Simulation summary

formula	symmetry	system	theory	result
ZrNbTc2	P4/mmm	-	r²SCAN	volume-normalized absorption cross section of a small nanosphere in water (400–700 nm) 7.1 μm²/μm³; volume-normalized absorption cross section of a small nanosphere in water (700–1350 nm) 5.5 μm²/μm³
Ca2Co2As2N	C2/m	-	r²SCAN	⟨V_Bader⟩(Ca) 13.1 Å³; ⟨V_Bader⟩(Co) 12.6 Å³; ⟨V_Bader⟩(As) 26.3 Å³; ⟨V_Bader⟩(N) 14.1 Å³
ordered CaSe0.25S0.75	P4/mmm	free carriers (electrons)	HSE06 + spin-orbit coupling	peak thermoelectric power factor per relaxation time at 300 K 10 ×10¹⁰ W/(m K² s); peak thermoelectric power factor per relaxation time at 600 K 29 ×10¹⁰ W/(m K² s); peak thermoelectric power factor per relaxation time at 900 K 52 ×10¹⁰ W/(m K² s)
ordered Mg7Ga0.5Al0.5	Amm2	-	r²SCAN	unsigned quadrupole coupling constant (QCC) of Al 4.14 MHz; frequency of the uppermost Al NQR line 1.23 MHz
Sr3Zn2Al4	C2/m	-	r²SCAN	ε_2 at 3 eV excluding the intraband (Drude) term 12; ε_2 at 5 eV excluding the intraband (Drude) term 3.7
CaNiSn	P4/nmm	-	LDA	electronic DOS in a window of about ±0.2 eV centered on the Fermi energy 0.711 states/eV per atom
W5Mo	Cmmm	-	r²SCAN	average volume per atom 15.9 A^3/atom
C16H20Gd2O20S2	P-1	-	r2SCAN+rVV10	⟨V_Bader⟩(Gd) 13.8 Å³; ⟨V_Bader⟩(H) 3.5 Å³; ⟨V_Bader⟩(C) 9.7 Å³; ⟨V_Bader⟩(O) 15.9 Å³; ⟨V_Bader⟩(S) 5.2 Å³
Ca4PuZr3N8	R-3m	-	r²SCAN	average volume per atom 13.7 A^3/atom
WMn2In	P4/mmm	-	PBEsol	net magnetic moment μ 0.20 μB/atom
SrLa2ThN4	Fmm2	-	r²SCAN	E_hull 22 meV/atom; E_coh per atom 5.85 eV/atom; ρ 7.33 g/cc; formation energy per atom including spin-orbit coupling -1.512 eV/atom
Ca4TiN4	P-1	-	r²SCAN	single-axis rms displacement u_rms (Ca, 0 K) 0.048 Å; single-axis rms displacement u_rms (Ti, 0 K) 0.037 Å; single-axis rms displacement u_rms (N, 0 K) 0.060 Å
YCoCuGe2	I-4m2	-	r²SCAN	volume dependence of the magnetic moment, ∂ln m/∂ln V 0.87; K 114 GPa
C28H14Br2N4	P-1	-	r2SCAN+D3(BJ)	average volume per atom 10.8 A^3/atom
Ag4ICl8	C2/m	-	r2SCAN+rVV10	heat of formation -0.52 eV/atom
NaYTiO4	Pbcm	free carriers (electrons)	r2SCAN + spin-orbit coupling	peak thermoelectric power factor per relaxation time at 300 K 9.2 ×10¹⁰ W/(m K² s); peak thermoelectric power factor per relaxation time at 600 K 18 ×10¹⁰ W/(m K² s); peak thermoelectric power factor per relaxation time at 900 K 25 ×10¹⁰ W/(m K² s)